When LiAtO$_{3}$ (P6$_{3}$) is calculated with r2SCAN, the conventional cell volume (10 atoms) is 126.0 Å³ and the volume per atom is 12.60 Å³.
When GaAsO$_{3}$ (R3m) is calculated with PBEsol, the cell volume V (hexagonal axes, Z = 3) is 186.4 Å³ and the volume per atom is 12.43 Å³.
When Ge$_{5}$Si$_{3}$ (P3m1) is calculated with LDA, the volume of the conventional unit cell is 167.0 Å³ and the number of formula units Z is 1.
We ran PBEsol on cubic monostrontium ruthenate and found that its cell volume V is 59.83 Å³ and its number of formula units Z is 1.